First-principles data

r2SCAN meta-GGA predicts that rhombohedral Mg2SSe [R3m] has a unit cell volume (hexagonal axes) of 291.9 Å³, a number of formula units Z of 3 and a volume per atom of 24.33 Å³.

r2SCAN meta-GGA gives Ag8Ge [I4/mmm] a unit cell volume (Z = 2) of 311.4 Å³ and a volume per atom of 17.30 Å³.